DFT results

Formula & Symmetry & Theory & Bulk modulus in the Reuss approximation at room temperature from the r2SCAN meta-GGA [GPa] \\
\hline
zinc-blende beryllium polonide & #216 & r2SCAN, Reuss's bound at 300 K & 48.6 \\
MgZrN$_2$ & #141 & r2SCAN, Reuss's bound at 300 K & 184.2 \\
UFeAl$_2$ & #63 & r2SCAN, Reuss's bound at 300 K & 97.3 \\
Hf$_3$SnO$_8$ & #3 & r2SCAN, Reuss's bound at 300 K & 187.5 \\